DFT results

When CaNi$_{4}$Sc (F$\bar{4}$3m, No. 216) is calculated with DFT (r2SCAN), the dip position in the reflection spectrum is 430 nm and the reflectance at the dip is 49 %.
We ran DFT (r2SCAN) on Ba$_{2}$BiO$_{4}$ (I4/mmm, No. 139) and found that its magnetic moment per atom is 0.00 μB/atom.
When O vacancy in Bi4Ta2O11 (P-1) (site 2i at 0.48 0.45 0.69) is calculated with r2SCAN with HSE06 band edges (remark: further charges may be stable), the ZPL energy for hole capture by the 0 charge state is 2.64 eV, the Franck–Condon relaxation energy on hole trapping by the 0 charge state is 0.75 eV, the average phonon energy for hole capture in charge state 0 is 36 meV, the lower-bound estimate of the Huang–Rhys parameter S for hole trapping in charge state 0 is 20.9, the classical activation barrier to radiationless hole capture at a centre of charge 0 is 1.19 eV and the emission peak energy for radiative hole capture in charge state 0 is 1.89 eV.
We ran r2SCAN + spin-orbit coupling on MnRhCuAu (I-4m2) and found that its m$_{orb}$(Cu) for M ∥ c is 0.003 μ_B and its m$_{orb}$(Au) for M ∥ c is 0.031 μ_B.
We ran DFT (r2SCAN) on Pd8InSi2 (C2/m) and found that its unscreened free-carrier plasma energy ħω_p is 4.67 eV, its unscreened plasma energy (minimum over polarisation directions) is 4.41 eV, its quasi-static Q$_{LSPR}$ (−ε$_{1}$/ε$_{2}$) at 633 nm is 0.50, its solar absorptance of an opaque sample is 36 %, its T$_{lum}$ (film thickness 10 nm) is 32 % and its bandwidth of hyperbolic dispersion is 0.00 eV.
When MoTa (P4/nmm, No. 129) is calculated with DFT (r2SCAN) (remark: metallic, and in good metals electrons carry most of the heat), the ratio of bulk modulus to shear modulus is 2.84, the longitudinal sound velocity v$_{L}$ is 5.04 km/s, the S-wave velocity V$_{S}$ is 2.47 km/s, the Debye sound velocity v$_{D}$ is 2.77 km/s, the characteristic Debye temperature Θ is 323 K and the glass limit of κ$_{lat}$ is 0.85 W/m·K.
We ran r2SCAN+rVV10 on a cubic PdGa(100)/cubic TiC(100) stack and found that its work per unit area to separate the interface into two free surfaces is 1.98 J m-2, its shortest nearest-neighbour distance across the interface is 2.06 Å and its work function difference (film minus the substrate) is -0.0454 eV.
We ran r2SCAN+U on 6H-Ba$_{3}$Cr$_{2}$MoO$_{9}$ (for T = 600 K) and found that its κ$_{lat}$ (a axis) is 3.1 W/m·K, its lattice thermal conductivity along the b axis is 3.1 W/m·K and its κ$_{L}$ along c is 3.6 W/m·K.